First-principles data

At the HSE06+SOC level, electron carriers in Co1 Hf1 P1 [Pnma] shows a Seebeck coefficient α for a doping density of 1e+18/cm³ at 300 K of -28 μV/K, a Seebeck coefficient α for a doping density of 1e+19/cm³ at 300 K of -29 μV/K, a Seebeck coefficient α for a doping density of 1e+20/cm³ at 300 K of -37 μV/K and a Seebeck coefficient α for a doping density of 1e+21/cm³ at 300 K of -23 μV/K.
At the HSE06+SOC level, positive charge carriers (holes) in Cd1 P1 Sb1 [C2] shows a Seebeck coefficient α for a doping density of 1e+18/cm³ at 300 K of 437 μV/K, a Seebeck coefficient α for a doping density of 1e+19/cm³ at 300 K of 248 μV/K, a Seebeck coefficient α for a doping density of 1e+20/cm³ at 300 K of 101 μV/K and a Seebeck coefficient α for a doping density of 1e+21/cm³ at 300 K of 30 μV/K.
At the r²SCAN+SOC level, positive charge carriers (holes) in P2 Se6 Sr2 [P2₁/c] shows a Seebeck coefficient α for a doping density of 1e+18/cm³ at 300 K of 610 μV/K, a Seebeck coefficient α for a doping density of 1e+19/cm³ at 300 K of 414 μV/K, a Seebeck coefficient α for a doping density of 1e+20/cm³ at 300 K of 234 μV/K and a Seebeck coefficient α for a doping density of 1e+21/cm³ at 300 K of 88 μV/K.
According to r²SCAN+SOC, electrons in HgAu2F8 [P4/mcc] has a Seebeck coefficient α for a doping density of 1e+18/cm³ at 300 K of -537 μV/K, a Seebeck coefficient α for a doping density of 1e+19/cm³ at 300 K of -340 μV/K and a Seebeck coefficient α for a doping density of 1e+20/cm³ at 300 K of -157 μV/K.
At the r²SCAN+SOC level, electron carriers in B1 Ga1 O4 Sn1 [Pnma] shows a Seebeck coefficient α for a doping density of 1e+18/cm³ at 300 K of -677 μV/K, a Seebeck coefficient α for a doping density of 1e+19/cm³ at 300 K of -479 μV/K, a Seebeck coefficient α for a doping density of 1e+20/cm³ at 300 K of -281 μV/K and a Seebeck coefficient α for a doping density of 1e+21/cm³ at 300 K of -91 μV/K.
According to HSE06+SOC, positive charge carriers (holes) in C1 Cl1 La2 N3 [Cmmm] has a Seebeck coefficient α for a doping density of 1e+18/cm³ at 300 K of 562 μV/K, a Seebeck coefficient α for a doping density of 1e+19/cm³ at 300 K of 366 μV/K, a Seebeck coefficient α for a doping density of 1e+20/cm³ at 300 K of 185 μV/K and a Seebeck coefficient α for a doping density of 1e+21/cm³ at 300 K of 43 μV/K.
According to r²SCAN+SOC, electron carriers in Bi1 Mg1 O6 Te1 [P-31c] (remark: The undoped crystal's own electrons and holes change the coefficient by 10 μV/K or more up to 10²¹ per cm³ at 300 K, up to 10²¹ at 600 K and up to 10²¹ at 900 K, and the second set's often at heavier doping and lower temperature too. Those values, of which some even have their sign reversed, hang on the overlap, and on giving electrons and holes the same relaxation time. r2SCAN can close a real gap. HSE06 gives these bands no gap) has a Seebeck coefficient α for a doping density of 1e+18/cm³ at 300 K of 3 μV/K, a Seebeck coefficient α for a doping density of 1e+19/cm³ at 300 K of 3 μV/K, a Seebeck coefficient α for a doping density of 1e+20/cm³ at 300 K of 0 μV/K and a Seebeck coefficient α for a doping density of 1e+21/cm³ at 300 K of -23 μV/K.
According to r²SCAN+SOC, electrons in PbO2 [Pnma] (remark: The undoped crystal's own electrons and holes change the coefficient by 10 μV/K or more up to 10¹⁹ per cm³ at 300 K, up to 10¹⁹ at 600 K and up to 10²⁰ at 900 K, and the second set's often at heavier doping and lower temperature too. Those values hang on the overlap, and on giving electrons and holes the same relaxation time. r2SCAN can close a real gap) has a Seebeck coefficient α for a doping density of 1e+18/cm³ at 300 K of -36 μV/K, a Seebeck coefficient α for a doping density of 1e+19/cm³ at 300 K of -42 μV/K and a Seebeck coefficient α for a doping density of 1e+20/cm³ at 300 K of -24 μV/K.
At the r²SCAN+SOC level, electrons in Ba3SrSn2O6 [P-3m1] shows a Seebeck coefficient α for a doping density of 1e+18/cm³ at 300 K of -502 μV/K, a Seebeck coefficient α for a doping density of 1e+19/cm³ at 300 K of -306 μV/K, a Seebeck coefficient α for a doping density of 1e+20/cm³ at 300 K of -131 μV/K and a Seebeck coefficient α for a doping density of 1e+21/cm³ at 300 K of -58 μV/K.
According to r²SCAN+SOC, electrons in W3MoSe8 [P-6m2] (remark: The undoped crystal's own electrons and holes change the coefficient by 10 μV/K or more up to 10¹⁸ per cm³ at 900 K, and the second set's often at heavier doping and lower temperature too. Those values hang on the gap, and on giving electrons and holes the same relaxation time. r2SCAN usually makes a gap too narrow. HSE06 gives these bands a gap of 1.31 eV) has a Seebeck coefficient α for a doping density of 1e+18/cm³ at 300 K of -583 μV/K, a Seebeck coefficient α for a doping density of 1e+19/cm³ at 300 K of -386 μV/K, a Seebeck coefficient α for a doping density of 1e+20/cm³ at 300 K of -200 μV/K and a Seebeck coefficient α for a doping density of 1e+21/cm³ at 300 K of -54 μV/K.
At the r²SCAN+SOC level, electrons in Zr2ON2 [P1] shows a Seebeck coefficient α for a doping density of 1e+18/cm³ at 300 K of -441 μV/K, a Seebeck coefficient α for a doping density of 1e+19/cm³ at 300 K of -248 μV/K, a Seebeck coefficient α for a doping density of 1e+20/cm³ at 300 K of -87 μV/K and a Seebeck coefficient α for a doping density of 1e+21/cm³ at 300 K of -18 μV/K.
At the HSE06+SOC level, positive charge carriers (holes) in Ba1 In2 O4 [P2₁/m] shows a Seebeck coefficient α for a doping density of 1e+18/cm³ at 300 K of 733 μV/K, a Seebeck coefficient α for a doping density of 1e+19/cm³ at 300 K of 535 μV/K, a Seebeck coefficient α for a doping density of 1e+20/cm³ at 300 K of 339 μV/K and a Seebeck coefficient α for a doping density of 1e+21/cm³ at 300 K of 159 μV/K.